[r²SCAN] V₃SnN (Pm3̄m): lowest optical phonon at the zone centre (negative if imaginary) = 157.7 cm⁻¹, mean linear thermal expansion coefficient at 300 K = 10.33 10⁻⁶/K, mean Grüneisen parameter at 300 K = 2.278, heat capacity at constant pressure at 300 K = 114.80 J/(mol K), entropy at 298.15 K = 143.90 J/(mol K)
[r²SCAN] NbMo (Pm-3m): mean linear thermal expansion coefficient at 300 K = 5.717 10⁻⁶/K, mean Grüneisen parameter at 300 K = 1.654, heat capacity at constant pressure at 300 K = 47.66 J/(mol K), entropy at 298.15 K = 58.92 J/(mol K)